First-principles data

1. KF·4H2O (P2_1/c): r²SCAN+rVV10 hole mass (along b) 41 m_e
2. Zr4InB2Se (P-6m2), on the lattice of Zr4InC2Se: r²SCAN+rVV10 density of states within about 0.2 eV of the Fermi level 0.427 states/eV per atom
3. Li2CdI4 (P-42m), +1.2% biaxial strain in the (001) plane: r2SCAN energy relative to the unstrained cell 0.328 meV/atom, mean in-plane stress, positive in tension 0.113 GPa
4. RbRuF5 (C2/c): HSE06 theoretical band gap 2.5 eV
5. La3AgGeS7 (P6_3), (10-10) surface plane, half a layer of Ag termination above S, from the bulk band edges: r2SCAN surface electron affinity 2.8 eV
6. Rb2LiFeF6 (Fm-3m): r²SCAN+U shear modulus 22.5 GPa, Young's modulus 58.7 GPa, Poisson ratio 0.30, density 4.19 g/cm³, hydrostatic bulk modulus 49.8 GPa, universal anisotropy index 2.7
7. Y2Ga3Si (Pmm2): r2SCAN superconducting gap 0.14 meV, London penetration depth 59 nm, coherence length 650 nm, Sommerfeld coefficient with phonon enhancement 6.5 mJ/(K² mol of formula units), states of both spins at Fermi level 0.30 per eV per atom, plasma energy 4.1 eV
8. amorphous Si19Ge16Se65: r2SCAN (remark: a learned potential made the glass) static dielectric constant 7.217
9. MoPtAl2 (P4/mmm), -2% biaxial strain in the (001) plane: WC density of states within about 0.2 eV of the Fermi level 0.767 states/eV per atom, mean Fermi velocity 3.017 10⁵ m/s
10. SrYPt2 (P4/mmm): r2SCAN unscreened plasma energy of free electrons 5.51 eV, least unscreened plasma energy over polarisations 5.27 eV, lowest plasmon 10.89 eV, plasmonic quality −ε1/ε2 at 633 nm 0.16, sunlight absorbed by an opaque piece 43 %, daylight through a 10 nm film 30 %
11. TiTaFe2 (Fm-3m): r2SCAN absorption of a small sphere in water (400 to 700 nm) 10 μm²/μm³, absorption of a small sphere in water (700 to 1350 nm) 4.4 μm²/μm³
12. Cu2In2SiS6 (Cc): r2SCAN distance to the next valence band 0.01 eV